DFT results

1. Sc₂Al₂S₂F₇ (I4/mmm, no. 139): SCAN conventional cell volume 363.2 Å³, number of atoms in the cell 26, volume per atom 13.97 Å³
2. LiSc(CN₂)₂ (Pbcn, no. 60): r²SCAN+rVV10 conventional cell volume (Z = 4) 361.9 Å³, volume per atom 11.31 Å³
3. HfTi3O8 (P-1): r2SCAN conventional cell volume 245.3 Å³, number of formula units Z 2
4. rutile TiO₂: LDA conventional cell volume (6 atoms) 60.53 Å³
5. MnB₄ (P2₁/c, no. 14): AM05 conventional cell volume (Z = 4) 140.8 Å³
6. Zr₂WSiO₈ (R3m, no. 160): PBEsol conventional cell volume (hexagonal axes, 36 atoms) 934.4 Å³
7. BaSrScNbO₆ (Cm, no. 8): PET-MAD-S 1.6 (machine-learned potential) conventional cell volume (20 atoms) 271.5 Å³
8. Ra₂BaZrO₅ (P4/mmm, no. 123): r2SCAN conventional cell volume 340.6 Å³, number of formula units Z 2
9. LuOs₃B₂ (P6/mmm, no. 191): PBEsol conventional cell volume 77.70 Å³, number of formula units Z 1
10. C₁₆H₂₀BrN (P2₁, no. 4): r²SCAN+rVV10 conventional cell volume (Z = 2) 678.7 Å³
11. Cu₂As (P4/nmm, no. 129): MACE-MPA-0 (machine-learned potential) conventional cell volume (Z = 2) 86.84 Å³
12. Sc₁₇AlIr₆O₃₆ (P1, no. 1): r²SCANh conventional cell volume (Z = 1) 690.6 Å³
13. HfZrSe₂Te₂ (Pm, no. 6): PBE+D3(BJ) conventional cell volume 158.4 Å³, number of atoms in the cell 6
14. Rh₂CuAl (Fm3̄m, no. 225): HSE06 conventional cell volume (Z = 4) 207.0 Å³
15. RbBiF₄ (Pnma, no. 62): r2SCAN conventional cell volume 383.8 Å³, number of formula units Z 4, volume per atom 15.99 Å³
16. BaCaAu2Ga2 (P-3m1): r2SCAN conventional cell volume 148.5 Å³, number of atoms in the cell 6
17. CaMgPH (R3̄m, no. 166): HSE06 conventional cell volume (hexagonal axes) 444.9 Å³, number of formula units Z 6, volume per atom 18.54 Å³
18. CsMoN₂ (Fd3̄m, no. 227): r2SCAN conventional cell volume (32 atoms) 657.0 Å³
19. Na3CrSiCO7 (P21/m): r²SCAN+rVV10 conventional cell volume (Z = 2) 292.8 Å³, volume per atom 11.26 Å³
20. SrNiPtGa₂ (P4/nmm, no. 129): r2SCAN conventional cell volume 187.5 Å³, number of atoms in the cell 10
21. TaVO4 (P2/c): r²SCAN+U conventional cell volume 131.4 Å³, number of formula units Z 2
22. Cd₄Zn₂Se₅Te (P3m1, no. 156): N12 conventional cell volume 329.3 Å³, number of formula units Z 1
23. CuAgBi (I4/mmm): r²SCAN+rVV10 conventional cell volume 237.2 Å³, number of formula units Z 4
24. Ba2SbBr (R-3m): r2SCAN (remark: doubtful: two programs disagree under PBEsol) conventional cell volume (hexagonal axes, Z = 3) 512.8 Å³